| Crystal | Space group | Theory | Debye temperature from elastic constants [K] |
|---|---|---|---|
| tetragonal SnSiO4 | I41md, #109 | PET-OMAD-S (machine-learned potential) | 632.2 |